CdC5ONH5Cl2 (C2/c) by r2SCAN+rVV10 (remark: elastically unstable) → elastic constant (C44) 6.9 GPa, elastic constant (C55) 10.9 GPa, elastic constant (C66) -0.7 GPa, elastic constant (C15) -2.7 GPa, elastic constant (C25) -1.4 GPa, elastic constant (C35) -9.3 GPa
Bi1 F5 Ge1 (P1) by r²SCAN → elastic constant (C24) -4.4 GPa, elastic constant (C25) 7.3 GPa, elastic constant (C26) 4.0 GPa, elastic constant (C34) -3.4 GPa, elastic constant (C35) 5.1 GPa, elastic constant (C36) 0.6 GPa
Au1 C1 Fe1 La2 (P4/mmm) by r²SCAN → elastic constant (C11) 161 GPa, elastic constant (C12) 49.9 GPa, elastic constant (C13) 35.8 GPa, elastic constant (C33) 218 GPa, elastic constant (C44) 25.6 GPa, elastic constant (C66) 27.3 GPa
C10H10N8Ni (P-1) by r2SCAN+rVV10 → elastic constant (C44) 7.2 GPa, elastic constant (C55) 4.0 GPa, elastic constant (C66) 3.3 GPa, elastic constant (C14) 0.2 GPa, elastic constant (C15) 1.2 GPa, elastic constant (C16) 0.0 GPa
Al4 Cu1 Zn1 (I41/amd) by r²SCAN → elastic constant (C11) 141 GPa, elastic constant (C12) 67.7 GPa, elastic constant (C13) 67.1 GPa, elastic constant (C33) 147 GPa, elastic constant (C44) 71.9 GPa, elastic constant (C66) 72.3 GPa
C1 La2 N2 O4 Si1 (P21/c) by r²SCAN → elastic constant (C46) 5.4 GPa
Sr2ZnAs2 (Cmc21) by r2SCAN+rVV10 → elastic constant (C44) 25.1 GPa, elastic constant (C55) 38.3 GPa, elastic constant (C66) 38.9 GPa
Ca3 Fe2 N4 (Imm2) by r2SCAN and HSE06 → elastic constant (C44) 31.8 GPa, elastic constant (C55) 20.9 GPa, elastic constant (C66) 33.8 GPa
ScVC2 (P63/mmc) by r²SCAN → elastic constant (C11) 408 GPa, elastic constant (C12) 141 GPa, elastic constant (C13) 103 GPa, elastic constant (C33) 418 GPa, elastic constant (C44) 165 GPa
Ba6 Bi1 P3 (P21/m) by r2SCAN+rVV10 → elastic constant (C44) 13.5 GPa, elastic constant (C55) 9.2 GPa, elastic constant (C66) 11.8 GPa, elastic constant (C15) 1.0 GPa, elastic constant (C25) -0.8 GPa, elastic constant (C35) -5.4 GPa
Ca1 Ga3 Ge1 (Cm) by r²SCAN → elastic constant (C44) 39.0 GPa, elastic constant (C55) 26.2 GPa, elastic constant (C66) 24.7 GPa, elastic constant (C15) -7.7 GPa, elastic constant (C25) -2.4 GPa, elastic constant (C35) -16.3 GPa
Ga4 Nb2 Ti1 (I4/mmm) by r²SCAN → elastic constant (C11) 224 GPa, elastic constant (C12) 113 GPa, elastic constant (C13) 84.1 GPa, elastic constant (C33) 239 GPa, elastic constant (C44) 72.5 GPa, elastic constant (C66) 138 GPa
MnFePt6 (P4/mmm) by r²SCAN → elastic constant (C11) 324 GPa, elastic constant (C12) 194 GPa, elastic constant (C13) 193 GPa, elastic constant (C33) 328 GPa, elastic constant (C44) 116 GPa, elastic constant (C66) 122 GPa
Y6Ge3SeS2 (C2/m) by r²SCAN → elastic constant (C11) 160 GPa, elastic constant (C12) 31.5 GPa, elastic constant (C13) 27.6 GPa, elastic constant (C22) 129 GPa, elastic constant (C23) 58.2 GPa, elastic constant (C33) 134 GPa
Sr2Mn3O8 (C2/m) by r2SCAN+U → elastic constant (C46) 1.6 GPa
Rh1 Sn1 (P63/mmc) by r²SCAN → elastic constant (C11) 178 GPa, elastic constant (C12) 140 GPa, elastic constant (C13) 111 GPa, elastic constant (C33) 252 GPa, elastic constant (C44) 97.7 GPa